## RuNaO2 (space group C2/m, No. 12), u: 1.0, j: 0.1, double counting: following, bands: r2scan, kelvin: 1300
r²SCAN+DMFT at 1300 K with U = 1 eV and J = 0.1 eV results
remark: with mostly assumed scattering
paramagnetic-state electron thermal conductivity at 1300 K from dynamical mean-field theory: 4.1 W/m·K

## InCu2LaGe (space group P4/nmm, No. 129)
r²SCAN results
R(450 nm): 45 %
R(550 nm): 48 %
R(633 nm): 48 %
R(650 nm): 48 %

## AuPtY2 (space group P21/m, No. 11)
r²SCAN results
Y 4d partial density of states at the Fermi level per eV per Y atom: 0.74
Pt 5d partial density of states at the Fermi level per eV per Pt atom: 0.097
Au 5d partial density of states at the Fermi level per eV per Au atom: 0.039

## Au(H5O2)(NO3)4·H2O (space group C2/c)
r²SCAN+rVV10 results
me* along a: 43 mₑ

## ordered AlP0.5As0.5 (space group P-4m2, No. 115), at 8 GPa
GGA-PBEsol results
remark: without LO-TO splitting
highest phonon wavenumber at q = 0 (without LO–TO splitting): 466 cm⁻¹

## OsC6N4H8Cl4 (space group P-1)
r²SCAN+rVV10 results
45 component of the elastic stiffness tensor in Voigt notation: -1.4 GPa
46 component of the elastic stiffness tensor in Voigt notation: -0.3 GPa
56 component of the elastic stiffness tensor in Voigt notation: -1.1 GPa

## PtSnTiSe6 (space group P3m1, No. 156), uniaxial [1-100] strain of -1%
r²SCAN+D3(BJ) results
avg. transverse strain εT: 0.356 %

## PuPa2SrO8 (space group I-4m2, No. 119)
r²SCAN results
heat of formation: -3.8 eV/atom